First-principles data

Calculations on the (102) surface of BiSbSe3 (Pnma) (ending in Se over Bi) with r2SCAN+rVV10 yield an out-of-plane displacement of outer selenium atoms (positive away from the slab centre) of -0.05 Å.